First-principles data

compound  space group  method  result
nickel(III) sulfide (Ni2S3)  R-3c, No. 167  DFT-r2SCAN  shortest Ni–S bond length 2.28 angstrom
BiFeIO6  P-31c, No. 163  DFT-r2SCAN  shortest I–O bond length 1.97 angstrom; shortest Fe–O bond length 2.03 angstrom; shortest Bi–O bond length 2.39 angstrom
SrAg2PdF6  P21/c  DFT-r2SCAN  shortest Pd–F bond length 1.96 angstrom; shortest Ag–F bond length 2.26 angstrom; shortest Sr–F bond length 2.44 angstrom
Cs4Be3O5  C2/c, No. 15  DFT-r2SCAN  shortest Be–O bond length 1.53 angstrom; shortest Cs–O bond length 2.89 angstrom
fergusonite-type neodymium tantalate  -  DFT-r2SCAN  shortest Ta–O bond length 1.86 angstrom; shortest Nd–O bond length 2.39 angstrom
Sr2Pt4AgGa3  P-4m2  DFT-r2SCAN  shortest Pt–Ga bond length 2.48 angstrom; shortest Pt–Ag bond length 2.69 angstrom; shortest Sr–Pt bond length 3.19 angstrom
La7Pt5  C2/m, No. 12  DFT-r2SCAN  shortest La–Pt bond length 2.93 angstrom
La2AgAl3  P63/mmc, No. 194  DFT-r2SCAN  shortest Ag–Al bond length 2.84 angstrom; distance between nearest lanthanum atoms 3.09 angstrom
Na2TlInS4  P2/m, No. 10  DFT-r2SCAN  shortest In–S bond length 2.65 angstrom; shortest Tl–S bond length 2.71 angstrom; shortest Na–S bond length 2.86 angstrom
lithium orthovanadate (Li3VO4)  Pnma, No. 62  DFT-r2SCAN  shortest V–O bond length 1.71 angstrom; shortest Li–O bond length 1.94 angstrom
SnSbSe2  P21/m, No. 11  r2SCAN+rVV10  shortest Sb–Se bond length 2.58 angstrom; shortest Sn–Se bond length 2.73 angstrom
NaNp4O12  P-1, No. 2  r2SCAN+U  shortest Np–O bond length 1.87 angstrom; shortest Na–O bond length 2.43 angstrom
Cs2CeTm2S6  C2/m, No. 12  r2SCAN+rVV10  shortest Tm–S bond length 2.71 angstrom; shortest Ce–S bond length 2.73 angstrom; shortest Cs–S bond length 3.47 angstrom
W3CoB3  Cmcm, No. 63  DFT-r2SCAN  distance between nearest boron atoms 1.90 angstrom; shortest Co–B bond length 2.05 angstrom; shortest W–B bond length 2.31 angstrom
Hf2AuAl3  Fmmm, No. 69  DFT-r2SCAN  shortest Au–Al bond length 2.55 angstrom; shortest Hf–Al bond length 2.99 angstrom
CuAu  Imma, No. 74  DFT-r2SCAN  distance between nearest copper atoms 2.61 angstrom; shortest Cu–Au bond length 2.67 angstrom
InCrVF6  P312, No. 149  r2SCAN+U  shortest Cr–F bond length 1.93 angstrom; shortest V–F bond length 2.09 angstrom; shortest In–F bond length 2.74 angstrom
K2ZnSi4O10  P212121  DFT-r2SCAN  shortest Si–O bond length 1.59 angstrom; shortest Zn–O bond length 1.93 angstrom; shortest K–O bond length 2.65 angstrom
Nb2WRh  P4/mmm, No. 123  DFT-r2SCAN  shortest Nb–W bond length 2.76 angstrom; shortest Nb–Rh bond length 2.79 angstrom
EuAl2Ge2  P-3m1, No. 164  DFT-r2SCAN  shortest Al–Ge bond length 2.55 angstrom; shortest Eu–Ge bond length 3.10 angstrom
C4H6B12Cs2I12N2  C2/m, No. 12  r2SCAN+rVV10  shortest C–H bond length 1.09 angstrom; shortest C–N bond length 1.15 angstrom; distance between nearest boron atoms 1.78 angstrom; shortest B–I bond length 2.17 angstrom; shortest Cs–N bond length 3.17 angstrom
RuInSn  P4/nmm, No. 129  DFT-r2SCAN  shortest Ru–Sn bond length 2.73 angstrom; shortest Ru–In bond length 2.80 angstrom
K2LiCaI5  Cmc21, No. 36  r2SCAN+rVV10  shortest Li–I bond length 2.66 angstrom; shortest Ca–I bond length 3.08 angstrom; shortest K–I bond length 3.46 angstrom
C17H19MnO2  P-1, No. 2  r2SCAN+rVV10  shortest H–C bond length 1.08 angstrom; shortest C–O bond length 1.16 angstrom; distance between nearest carbon atoms 1.42 angstrom; shortest Mn–C bond length 1.75 angstrom